Sm-Zn-Al compound Sm2ZnAl (space group P4/mmm), on the lattice of Sm2ZnIn by PBEsol => lowest zone-center optical phonon frequency (negative if imaginary) 74.79 1/cm
A-type Y2O3 (space group P-3m1), +0.75% uniaxial strain along [1-100] by r2SCAN => lowest zone-center optical phonon frequency (negative if imaginary) 141.0 1/cm, average κL at room temperature 6.048 W m-1 K-1, phonon thermal conductivity perpendicular to the c-axis at room temperature 6.065 W m-1 K-1, c-axis lattice thermal conductivity at room temperature 6.013 W m-1 K-1, average lattice thermal conductivity of the isotopically pure crystal at room temperature 6.050 W m-1 K-1; vs observed: unstrained Y2O3 (Ia-3): thermal conductivity 14 W/(m K) (293 K), thermal conductivity 13 W/(m K) (ceramic, 298 K, laser flash); unstrained Y2O3 (bixbyite, Ia-3): thermal conductivity 13 W/(m K) (300 K)
AlBNAs (space group Pmm2) by LDA => lowest zone-center optical phonon frequency (negative if imaginary) 190.7 1/cm
BaCs2ClI3 (space group Immm) by PET-OMat-S (machine-learned potential) => lowest zone-center optical phonon frequency (negative if imaginary) -35.16 1/cm
MgSc3O (magnesium scandium oxide) (space group Pm-3m), +3% shear strain between [110] and [001] by SevenNet-l3i5 (machine-learned potential) => lowest zone-center optical phonon frequency (negative if imaginary) 58.64 1/cm
H2SO4 (space group C2/c), at 6 GPa by PET-OMAD-S+D3(BJ) (machine-learned potential) => lowest zone-center optical phonon frequency (negative if imaginary) 66.32 1/cm
Hf2N2S (space group I4/mmm) by r2SCAN => lowest zone-center optical phonon frequency (negative if imaginary) 35.86 1/cm
CaAgCl3 (calcium silver chloride) (space group P-31m) by r2SCAN => lowest zone-center optical phonon frequency (negative if imaginary) 22.06 1/cm, ⟨ε∞⟩ 3.084, zero-frequency electronic refractive index (directional average) 1.756, optical birefringence (extraordinary minus ordinary) -0.065